DFT results

Ba5HSb3 in I4/mcm, #140 by DFT (r2SCAN) → magnetic moment 0.00 μB per formula unit